Computed values

crystal; symmetry; method; calculated direct band gap with SOC [eV]
CdBiCsTe3; Cmcm, orthorhombic; r2SCAN+rVV10; 0.67
RbPt2Se3; R-3m; r2SCAN+rVV10; 0.96
Pb2Sb2S5; Pnma, orthorhombic; r2SCAN+rVV10; 1.19
C3H8Cl4N2O2W; P2_1/c, monoclinic; r2SCAN+rVV10; 1.31
TaRb3H8; C2/c, monoclinic; r2SCAN; 2.83
Rh2TaScSb2; Pmn2_1, orthorhombic; r2SCAN; 1.05
ZnTl2Rb2F6; C2/m, monoclinic; r2SCAN; 3.99
Tl2Y2Te3S; P3m1; r2SCAN+rVV10; 1.85
TlB3O5; C2/c, monoclinic; r2SCAN; 3.79
PtMgBa3O6; R-3c, rhombohedral; r2SCAN; 3.03
ScPbCsF6; P312, trigonal; r2SCAN; 4.96
YbP2N4; Cc; r2SCAN; 0.51
HfNF; P2_1/c, monoclinic; r2SCAN; 3.35
GaIrTiMg; F-43m, cubic; r2SCAN; 1.31